DFT results

When rhombohedral Al4 Ir1 Ni2 Pd1 in R$\bar{3}$m, rhombohedral is calculated with DFT-r2SCAN, the nearest-neighbour Ni–Al distance is 2.50 angstrom, the nearest-neighbour Ir–Al distance is 2.55 angstrom and the nearest-neighbour Pd–Al distance is 2.56 angstrom.

When tetragonal Fe3 S1 in I$\bar{4}$, tetragonal is calculated with DFT-r2SCAN, the density of states at the Fermi energy is 0.35 per eV per atom.

When triclinic Au1 Cu1 F5 in P$\bar{1}$, triclinic is calculated with DFT-r2SCAN, the shear modulus of elasticity is 17.5 GPa, the E is 45.8 GPa, the Poisson ratio is 0.31, the ρ is 6.16 g/cm3, the modulus of hydrostatic compression is 31.8 GPa and the A^U is 4.4.

When tetragonal Mn1 Pd4 Sc5 in P4/mmm, tetragonal (FM ordering) is calculated with DFT (LDA), the total magnetic moment per atom is 0.1 μ_B/atom.

We ran r²SCAN+rVV10 on KHgCl3 in C2/m and found that its E$_{hull}$ is 37 meV/atom, its atomization energy per atom is 2.54 eV atom⁻¹, its ρ is 4.07 g/cm3 and its spin-orbit-corrected formation energy per atom is -1.418 eV atom⁻¹. As measured, KHgCl3 (phase not stated) has a formation enthalpy of -671.1 kJ/mol.

We ran r²SCAN+SOC on tetragonal Co1 Fe2 V1 in P4/mmm, tetragonal and found that its m$_{L}$(V) with spins along the c direction is -0.022 μB, its m$_{L}$(Co) with spins along the c direction is 0.059 μB, its orbital moment of V for a-axis magnetisation is -0.021 μB and its orbital moment of Co for a-axis magnetisation is 0.060 μB.

We ran SevenNet-l3i5 (machine-learned potential) on GaB5P6 in P3m1 (+3% biaxial strain in the (10-10) plane) and found that its cell volume per atom is 13 A^3/atom.

We ran DFT-r2SCAN on tetragonal ordered Zr$_{0.5}$Ti$_{0.5}$Pd$_{3}$ in P4/mmm, tetragonal and found that its Ti NQCC (absolute value) is 5.55 MHz and its highest zero-field quadrupole resonance frequency of the Ti nuclei is 1.19 MHz.